Q: What does r²SCAN+rVV10 give for SnBS3 (P21/c)?
A: The exfoliation energy is 19.6 meV/Å², the exfoliation energy is 77 meV/atom and the layer ionisation energy is 5.91 eV.